DFT results

Crystal  Symmetry  Case  Functional  HSE06 energy gap Eg of the underlying band structure [eV]
LiRhSeS  #156  temperature: 300, bands: hse06, carriers: holes, doping: 19  r2SCAN's bands fitted to HSE06's (without spin-orbit coupling)  1.68